Simulation summary

We ran r2SCAN+U on lithium iron(III) pyrophosphate (LiFeP2O7) in P2_1 and found that its density is 3.04 g/cm³ and its energy above competing phases is -26 meV/atom.
When AlCuPt2 in P4/mmm is calculated with PBEsol with spin–orbit coupling, the phonon energy below which half of the resistivity at 77 K lies is 9.1 meV.
We ran r²SCAN on LaMoOP in P4/nmm and found that its bulk modulus is 113 GPa.
When BaCaCuLa2 in P4/mmm is calculated with LAK (remark: doubtful: it includes the strain energy of another functional's geometry), the energy of formation is 0.1 eV/atom.
We ran GGA-PBEsol on AgAuHf8Rh2 in I4/mmm and found that its volume is 19 Å³/atom.
When CaCuLaRh in Amm2 is calculated with r²SCAN, the mean Bader charge (Ca) is 1.31 e, the mean Bader charge (La) is 1.26 e, the mean Bader charge (Rh) is -1.55 e and the mean Bader charge (Cu) is -1.01 e.
We ran rVV10 on H4KNS4W in I-4 and found that its volume is 20 Å³/atom.
We ran HSE12s on CSiSn in P-3m1 (remark: doubtful) and found that its theoretical smallest direct gap is 0.302 eV.
We ran SOGGA on AuMgRbSe2 in Cmme and found that its lowest optical phonon at the zone centre (negative if imaginary) is 29.87 cm⁻¹, its mean electronic relative permittivity is 5.577 and its long-wavelength refractive index (mean over directions) is 2.361.
We ran r2SCAN+rVV10 on delta-gallium selenide and found that its vibrational free energy (50 K) is 30 meV/atom, its vibrational free energy (100 K) is 25 meV/atom, its vibrational free energy (200 K) is 4 meV/atom, its vibrational free energy (298 K) is -28 meV/atom, its vibrational free energy (600 K) is -168 meV/atom and its vibrational free energy (1000 K) is -414 meV/atom.
We ran PET-MAD-S 1.6 (machine-learned potential) on InRbSe in Cmcm and found that its lowest optical phonon at the zone centre (negative if imaginary) is 44.19 cm⁻¹.
We ran HSE on C2CrMo3N2 in P3m1 and found that its density of states within about 0.4 eV of the Fermi level is 0.293 states/eV per atom.
When YPdCuSi2 in I-4m2 is calculated with r²SCAN, the unscreened plasma energy of free electrons is 5.53 eV, the least unscreened plasma energy over polarisations is 5.04 eV, the lowest plasmon is 15.84 eV, the plasmonic quality −ε1/ε2 at 633 nm is 0.15, the sunlight absorbed by an opaque piece is 44 % and the daylight through a 10 nm film is 37 %.
We ran PBE0 on Sc on the Hf site adjacent to Sr on the Hf site (Sc_Hf–Sr_Hf) in ordered Hf0.5Zr0.5O2 in Pc (ordered arrangement of the alloy atoms) (remark: the host may rearrange around Sc_Hf–Sr_Hf(+2); the host may rearrange around Sc_Hf–Sr_Hf(+1)) and found that its transition level above valence band (+2/+1) is 0.78 eV.
We ran SevenNet-0 (machine-learned potential) on PtTi8 in I4/mmm (remark: doubtful: it relaxed to a cell whose proportions differ from the given one's by over 8%) and found that its lowest optical phonon at the zone centre (negative if imaginary) is 55.27 cm⁻¹.
We ran r²SCAN on keutschite (AgAsCu2S4) and found that its static permittivity is 14.
We ran HSE on C7H4OBr2 in P21/m and found that its theoretical least direct gap is 2.94 eV and its theoretical band gap with spin-orbit coupling is 2.52 eV.
When the (001) surface of IrZnZr in Cmcm is calculated with r²SCAN, the work function is 4.1 eV.
We ran r²SCAN on CuGa2Zr in P4/mmm and found that its shear modulus is 71.8 GPa, its Young's modulus is 180 GPa, its Poisson ratio is 0.25, its density is 7.64 g/cm³, its hydrostatic bulk modulus is 122 GPa and its universal anisotropy index is 0.16.
We ran r2SCAN with HSE06 band edges on interstitial B in ceria (CeO2) in Fm-3m (remark: further charges may be stable) and found that its unpaired electrons (charge +3) is 0.00 and its unpaired electrons (charge +2) is 1.
When PtSSe in P2_1/m (at 300 kelvin) is calculated with r2SCAN+rVV10, the frequency below which heat is carried in 100 nm grains (50%) is 84 cm-1 and the frequency below which heat is carried in 100 nm grains (90%) is 139 cm-1.
We ran r2SCAN+U on MnO2Zn in I-42d and found that its rms displacement along one axis at 0 K (Zn) is 0.044 Å, its rms displacement along one axis at 0 K (Mn) is 0.047 Å and its rms displacement along one axis at 0 K (O) is 0.056 Å.
We ran r²SCAN on RaIn4Se7 in Pc and found that its density is 5.45 g/cm³, its energy above competing phases is 32 meV/atom and its cohesive energy is 3.38 eV/atom.
We ran r2SCAN+U on Ba2Ti6O13 in C2/m and found that its elastic constant (C44) is 74.8 GPa, its elastic constant (C55) is 55.6 GPa, its elastic constant (C66) is 74.4 GPa, its elastic constant (C15) is 6.1 GPa, its elastic constant (C25) is 2.2 GPa and its elastic constant (C35) is 18.5 GPa.